Simulation summary

[r²SCAN] MgBe2S3 (space group Cc), (010)-oriented surface: γ_surf = 0.7 J/m²
[r²SCAN] Ba4Y3LuO10 (space group Cm), biaxially strained by -1% in the (010) plane: lowest zone-center optical phonon frequency (negative if imaginary) = 66.73 cm-1, mean electronic dielectric constant ε∞ = 3.737, n_avg (long-wavelength limit, mean over directions) = 1.933
[DD-RSH-CAM] magnesium oxide, Ni_i defect: (+/2+) CTL above the VBM = 4.18 eV, (+/2+) CTL below the CBM = 4.39 eV, (0/+) CTL above the VBM = 6.75 eV, (0/+) CTL below the CBM = 1.82 eV
[PET-MAD-S 1.6 (machine-learned potential)] Pd10InHgSe2 (space group I4/mmm): compression modulus = 132 GPa
[r2SCAN+U+rVV10] Rb2VBr6 (space group Immm): volume = 31 A^3/atom
[r2SCAN+rVV10 shifted to the HSE06 gap] pyrargyrite (silver thioantimonite): long-wavelength refractive index = 2.87, ε∞ = 8.22, refractive index at a wavelength of 589 nm = 3.27, double refraction at long wavelengths = 0.116, refractive-index anisotropy at 589 nm = 0.213, optical absorption edge at 1 μm⁻¹ (direct transitions only) = 2.40 eV [lab value: refractive index 3.1 (pyrargyrite, at 589 nm), size of the birefringence 0.2 (pyrargyrite, single crystal, at 589 nm)]
[r²SCAN] TlNbV2O8 (space group Pnma): energy above hull (E_hull) = 0.0 meV per atom, cohesive energy Ec = 5.86 eV atom⁻¹, density = 4.71 g/cm³, DFT+SOC formation energy = -2.460 eV atom⁻¹
[r²SCAN] Pt6Cu2Al (space group P42/mnm): avg. Bader charge (Pt) = -0.51 e, avg. Bader charge (Cu) = 0.41 e, avg. Bader charge (Al) = 2.25 e
[PBEsol] Sc3GaO (space group Pm-3m): intrinsic (phonon-limited) resistivity along the easy transport direction at 300 K = 26.38 μΩ·cm, resistivity anisotropy ρ_max/ρ_min = 1.00, phonon-limited electrical resistivity at 77 K from the Ziman formula = 2.68 μΩ·cm, phonon-limited (1/ρ)(dρ/dT) at T = 300 K = 0.399 % per K, Drude transport lifetime τtr at T = 300 K = 13.7 fs, ħω_p (PBEsol) = 3.68 eV
[r2SCAN+rVV10] a-AlHfZrLaOx (Al:Hf:Zr:La = 75:10:10:5) (remark: a learned potential made the glass): mean Born charge of Al = 2.82 e, mean Born charge of Hf = 4.66 e, mean Born charge of La = 4.02 e, mean Born charge of O = -2.03 e, mean Born charge of Zr = 4.59 e
[r²SCAN] vanadium monosulfide (space group Cmcm): 44 component of the elastic stiffness tensor in Voigt notation = 102 GPa, 55 component of the elastic stiffness tensor in Voigt notation = 104 GPa, 66 component of the elastic stiffness tensor in Voigt notation = 49.9 GPa
[r²SCAN] Cu4In (space group I4/m): Im ε_inter at ħω = 3 eV = 11, Im ε_inter at ħω = 5 eV = 6.1
[r2SCAN+rVV10] Ca2MgSb2 (space group Cmc21): occupation n_5s per Sb atom = 1.8, VBM-referenced center of mass of the occupied Sb 5s partial DOS = -8.86 eV, occupation n_5p per Sb atom = 4.9, VBM-referenced center of mass of the occupied Sb 5p partial DOS = -1.90 eV
[HSE06 + spin-orbit coupling] AgMgGaSe3 (space group Cm), electrons: S (300 K, doping 1e+18 cm⁻³) = -264 μV/K, S (300 K, doping 1e+19 cm⁻³) = -101 μV/K, S (300 K, doping 1e+20 cm⁻³) = -28 μV/K
[MS0] ordered NiSe1.5S0.5 (space group C2/m), sheet, thickness 1 layer: surface EA = 4.9 eV
[r²SCAN] dicobalt germanide (space group Pnma): root-mean-square displacement of Co along one axis at 0 K = 0.041 angstrom, root-mean-square displacement of Ge along one axis at 0 K = 0.038 angstrom